Y2NiSb (space group Amm2) by r2SCAN => imaginary part of the dielectric constant due to interband transitions at 3 eV 7.8, imaginary part of the dielectric constant due to interband transitions at 5 eV 9.3